Calculated properties

Within r²SCAN, LiAsO₃ (lithium metaarsenate) (C2/c, no. 15) is found to have a volume of the unit cell of 464.0 Å³ and a number of formula units Z of 8.
Within r²SCAN+rVV10, KAuTe3 (C2/c) is found to have a volume of the unit cell (20 atoms) of 676.6 Å³.
Sn3 Ta2 Zr3 (P6₃/mcm, no. 193) was studied in r²SCAN, where its volume of the unit cell equals 339.4 Å³ and its number of atoms in the cell equals 16.
Ca1 Mg2 N1 P1 (P4/mmm, no. 123) was studied in r²SCAN, where its volume of the unit cell (Z = 1) equals 82.70 Å³.